* tetragonal Pt2Ni4AlGe5 in I4/mmm, tetragonal: DFT-PBEsol unit-cell volume 320.5 Å³, number of atoms in the cell 24